crystal; space group; case; method; result
Cd(H2PO4)2·2H2O; P21/c, monoclinic; -; r2SCAN and r2SCAN+rVV10; highest polar longitudinal frequency 3393 cm-1
Rb2CaThO4; P2/m; +2.4% biaxial strain in the (010) plane; r²SCAN; "lowest optical phonon at the zone centre (negative if imaginary) 40.10 cm⁻¹; mean electronic relative permittivity 3.297; long-wavelength refractive index (mean over directions) 1.816"
Ac3LiMn2O9; P-3m1, trigonal; -; r2SCAN+U shifted to the HSE06 gap; "refractive index at 589 nm (across c) 2.34; refractive index at 589 nm (along c) 2.33"
CaNPSr2; P4/mmm, tetragonal; n-type carriers; HSE06 + spin-orbit coupling; "Seebeck coefficient at 300 K (doping 1e+18 per cm³) -315 μV/K; Seebeck coefficient at 300 K (doping 1e+19 per cm³) -138 μV/K; Seebeck coefficient at 300 K (doping 1e+20 per cm³) -42 μV/K"